Calculated properties

At the PET-OMAD-S (machine-learned potential) level, In3GaAsPSb2 [Cm] shows a unit cell volume of 463.8 Å³, a number of formula units Z of 2 and a volume per atom of 28.99 Å³.
At the Stillinger-Weber (force field) level, Zn8S4Se3Te [P3m1] shows a cell volume V (16 atoms) of 355.3 Å³.